First-principles data

HSE06 run on Ga8As7N (space group F-43m) finished: calculated band-gap energy = 0.00 eV
CAM-B3LYP+SOC run on Ga4Al3N7 (gallium aluminum nitride) (space group #160) finished: calculated band-gap energy = 5.91 eV